First-principles data

Formula & Space group & System & Functional & Remark & Result \\
\hline
Ge & - & B–F defect pair (B_Ge–F_i) & HSE06 & - & pairing energy for E_F at the VBM (> 0 is attractive) 0.79 eV; pairing energy for E_F at midgap (> 0 is attractive) 0.28 eV; pairing energy for E_F at the CBM (> 0 is attractive) -0.27 eV; pairing energy for neutral defects (> 0 is attractive) 1.03 eV \\
Th3P4-type La3Se4 & - & - & r2SCAN+rVV10 & - & average linear thermal expansivity at T = 300 K 15.3 ppm/K; average linear CTE (300–1000 K) 15.8 ppm/K; mean linear CTE at 300 K (full QHA) 16.8 ppm/K; electronic thermal expansion coefficient α_el 0.2 ppm/K; mean Gruneisen coefficient γ(300 K) 2.06; rate of pressure rise with temperature at constant volume at 300 K 3.2 MPa/K \\
W2PdPtNi2 & P4mm & - & vdW-DF-cx & - & density of electronic states g(E) within roughly 0.2 eV on either side of the Fermi level 0.875 states/eV per atom \\
IrPtGa2 & P4/mmm & - & r2SCAN & - & Ir 5d PDOS at E_F (states/eV/Ir atom) 0.33; Pt 5d PDOS at E_F (states/eV/Pt atom) 0.14; Ga 4s PDOS at E_F (states/eV/Ga atom) 0.093; Ga 4p PDOS at E_F (states/eV/Ga atom) 0.12 \\
CaIrSi3 & I4mm & - & PBEsol with spin–orbit coupling & - & ω_p (E ∥ a) 4.1 eV; ħω_p,c 4.7 eV \\
CaAl12O19 & P63mc & - & r2SCAN & - & rms vibrational amplitude of calcium along a single axis at T = 0 K 0.063 Å; rms vibrational amplitude of aluminum along a single axis at T = 0 K 0.042 Å; rms vibrational amplitude of oxygen along a single axis at T = 0 K 0.050 Å \\
Y3Co2Sn4 & C2/m & - & r2SCAN & - & heat of formation -0.56 eV/atom \\
BaNiRhGe2 & I-4m2 & - & r2SCAN & - & density of states at the Fermi energy 0.62 per eV per atom \\
BiPaSe4 & P2/m & - & r2SCAN+rVV10 & - & hole density-of-states effective mass 1.5 m_0; N_v at 300 K 4.4e+19 cm⁻³; ΔE(VB1–VB2) 0.36 eV \\
ScCu2Sn3 & P6/mmm & using the ScCu2Al3 cell parameters & PBEsol & - & lowest optical phonon frequency at Γ (imaginary shown as negative) -138.2 cm⁻¹ \\
Cs2KMn3F12 & C2/c & - & r2SCAN+U shifted to the HSE06 gap & - & refractive index in the long-wavelength limit 1.54; electronic dielectric constant 2.37; real refractive index (589 nm) 1.57; long-wavelength Δn 0.037; 589 nm birefringence 0.031; Abbe value 27 \\
Ni2Pt & Pnma & - & HSE06 & - & calculated bandgap energy 0.00 eV \\
Cu2MgAsSe4 & I-42m & - & r2SCAN & - & L* (CIELAB colour) 65; CIELAB a* -5; b* 4; chroma (C*_ab) 6 \\
C14 Laves phase ScTc2 & P63/mmc & - & r2SCAN & metallic, and in good metals electrons carry most of the heat & electronic thermal conductivity LσT at 300 K (Wiedemann–Franz) 8.1 W m⁻¹ K⁻¹; Pugh's ratio B/G 5.99; v_l 5.56 km/s; transverse speed of sound 2.05 km/s; Debye-averaged speed of sound 2.33 km/s; θ_D 271 K; minimum lattice thermal conductivity 0.82 W m⁻¹ K⁻¹ \\
Sc5Se8(31-2) & C2/m & Se termination above Se and Sc & r2SCAN+rVV10 & - & outward displacement of the outermost Se atoms relative to the slab centre 0.15 Å \\
InGa2Al2 & C2/m & - & r2SCAN & - & heat of formation 0.07 eV/atom \\
K2NiF4-type Ba2ZrO4 & - & - & r2SCAN0 & - & low-frequency dielectric constant 30.5 \\
CuZn(110)/Hf-terminated SrHfO3(010) (orthorhombic perovskite type) interface & - & - & r2SCAN+rVV10 & this method failed a lab check: a work of adhesion's change between two substrates & interface separation energy 1.00 J/m^2; work of adhesion (limited to the metal's work of cohesion) 1.00 J/m^2; Young's contact angle 112 degrees \\
BaPt2Ge2 & I4/mmm & - & r2SCAN & - & reflectivity at 450 nm 45 %; reflectivity at 550 nm 60 %; reflectivity at 633 nm 66 %; reflectivity at 650 nm 66 % \\
Sr2BiH & P4/nmm & - & r2SCAN+rVV10 & - & effective mass of holes in the a–b plane 0.53 m_0; hole effective mass along the c axis 1.2 m_0 \\
In2V0.625Ti0.375O5 & Pna21 & random alloy & HSE06 & - & calculated bandgap energy 2.14 eV \\
Ni7Al & Fm-3m & - & SevenNet-0 (machine-learned potential) & - & polycrystalline longitudinal sound velocity 5.965 km/s; S-wave velocity of the polycrystalline material 3.076 km/s; Debye temperature (elastic) 463.6 K \\
cubic InSb(110) deposited on orthorhombic YScO3(001) & - & - & r2SCAN+rVV10 & - & work of separation per unit area 0.79 J/m^2; shortest interfacial contact distance 2.12 Å; interface dipole (ID) 0.82 eV \\
Ti3Ni4Sb4 & I-42m & - & r2SCAN & - & mean energy of the longitudinal polar phonons 35 meV \\
Ca6MgGa2 & Immm & - & r2SCAN & - & saturation magnetization 0.040 T; P(E_F) 74 % \\
Ti2Ni9Ru & P4/mmm & - & r2SCAN & - & net spin moment 0.00 μB/atom \\
Hf2SnSb3 & P-4m2 & neutral vacancy on the Sb sublattice (8-fold site), 24-atom cell, chemical potentials of the pure elements & OFR2 & doubtful: it includes the strain energy of another functional's geometry & ΔE_f 0.79 eV \\
EuCuCoP2 & I-4m2 & - & r2SCAN & - & heat of formation -0.75 eV/atom \\
RbAlP & C2/m & under uniaxial strain of -0.8% in the [010] direction & GLLB-SC & - & directionally averaged hole effective mass (harmonic mean) 0.589 m_0 \\
Ba5Ga5Bi & P-6m2 & - & r2SCAN & - & percentage of solar radiation absorbed by an opaque slab 49 %; visible light transmission (VLT) through a 10 nm film 28 %; spectral width of the hyperbolic regime 0.00 eV; absorptive part ε_2 of the interband dielectric function averaged from 800 to 2500 nm 21 \\
Fe5Rh4Ge & C2/m & - & r2SCAN & - & K_0 202 GPa \\
In2Al4P5As & P3m1 & - & r2SCAN & - & lowest optical phonon frequency at Γ (imaginary shown as negative) 44.37 cm⁻¹; lattice thermal conductivity (κ_xx + κ_yy + κ_zz)/3 at 300 K 28.05 W m⁻¹ K⁻¹; lattice contribution to the thermal conductivity normal to the c axis at 300 K 35.78 W m⁻¹ K⁻¹; Tr(κ_L)/3 at 300 K with zero isotopic mass variance 28.09 W m⁻¹ K⁻¹ \\